Simulation summary

YNi2Sn in P63/mmc
functional: r2SCAN
formation energy relative to the convex hull: 30 meV per atom
atomization energy per atom: 4.68 eV/atom
DOS at EF: 0.55 per eV per atom
bare Sommerfeld coefficient: 5.20 mJ/(mol K²)
D_calc: 7.67 g/cc
ΔEf with SOC: -0.513 eV/atom

Hf2ZrMo in P4/mmm
functional: r2SCAN
formation energy relative to the convex hull: 99 meV per atom
atomization energy per atom: 5.99 eV/atom
DOS at EF: 1.49 per eV per atom
bare Sommerfeld coefficient: 14.04 mJ/(mol K²)
D_calc: 10.98 g/cc
ΔEf with SOC: 0.021 eV/atom

VAl in Cmmm
functional: PET-OMAD-S (machine-learned potential)
remark: doubtful: it relaxed to a cell whose proportions differ from the given one's by over 8%
lowest optical-branch frequency at the BZ center (negative for an imaginary mode): 267.4 cm^-1
orientation-averaged linear thermal expansion coefficient αL(300 K): 11.43 ppm/°C
Gruneisen gamma at 300 K: 1.913
Cp(300 K): 44.22 J/(mol K)
S_298.15: 44.50 J/(mol K)

SrBiOsO6 in P-31c
functional: r2SCAN
formation energy relative to the convex hull: 24 meV per atom
atomization energy per atom: 4.89 eV/atom
DOS at EF: 0.43 per eV per atom
bare Sommerfeld coefficient: 9.09 mJ/(mol K²)
D_calc: 7.04 g/cc
ΔEf with SOC: -1.591 eV/atom

Ti4N in Cmmm
functional: r2SCAN
formation energy relative to the convex hull: 32 meV per atom
atomization energy per atom: 5.55 eV/atom
DOS at EF: 0.51 per eV per atom
bare Sommerfeld coefficient: 6.05 mJ/(mol K²)
D_calc: 4.68 g/cc

Fe2IrCu in P4/mmm
functional: r2SCAN
formation energy relative to the convex hull: 128 meV per atom
atomization energy per atom: 5.09 eV/atom
DOS at EF: 0.59 per eV per atom
bare Sommerfeld coefficient: 5.56 mJ/(mol K²)
D_calc: 11.85 g/cc
ΔEf with SOC: -0.003 eV/atom

ordered Sr1.5Ca1.5Ag2 in Amm2
functional: r2SCAN
formation energy relative to the convex hull: 9 meV per atom
atomization energy per atom: 2.56 eV/atom
DOS at EF: 0.77 per eV per atom
bare Sommerfeld coefficient: 9.10 mJ/(mol K²)
D_calc: 4.25 g/cc

3R-NbSe2
functional: r2SCAN+rVV10
vibrational entropy S_vib at T = 50 K: 8.4 J/(mol K)
vibrational entropy S_vib at T = 100 K: 30.0 J/(mol K)
vibrational entropy S_vib at T = 200 K: 69.0 J/(mol K)
vibrational entropy S_vib at T = 298 K: 96.0 J/(mol K)
vibrational entropy S_vib at T = 600 K: 146.4 J/(mol K)
vibrational entropy S_vib at T = 1000 K: 184.2 J/(mol K)
measured: NbSe2 (P63/mmc): standard entropy = 103.5 J/(mol K) (298.15 K)